According to r²SCAN+rVV10, C4H2ClF6N3O (No. 2) has a V_zz at the O nucleus of 20.8 ×10²¹ V/m², an asymmetry parameter of the electric field gradient at O of 0.68, an absolute value of the nuclear quadrupole coupling constant of oxygen of 12.9 MHz, a highest pure quadrupole resonance frequency of oxygen of 3.60 MHz, a V_zz at the Cl nucleus of 35.0 ×10²¹ V/m² and an asymmetry parameter of the electric field gradient at Cl of 0.12.
At the r2SCAN level, CrFeB2 (No. 26) shows a number of 3d electrons per chromium atom in filled states of 5.2, a centroid of the occupied Cr 3d PDOS (E_F = 0) of -2.66 eV, a number of 3d electrons per iron atom in filled states of 6.7, a centroid of the occupied Fe 3d PDOS (E_F = 0) of -3.05 eV, a number of 2p electrons per boron atom in filled states of 2.6 and a centroid of the occupied B 2p PDOS (E_F = 0) of -5.36 eV.
At the r2SCAN level, MgRh2Si (No. 225) shows a ħω_p of 4.72 eV, a Fermi velocity v_F (rms) of 7.03 ×10⁵ m/s and a ρ_0λ product of 17.7 ×10⁻¹⁶ Ω m².
According to r²SCAN+rVV10, LaSeCl (001) (No. 62) (top layer Se, then La) has an isotropic part of the surface stress tensor (positive for tension) of -0.3 N/m.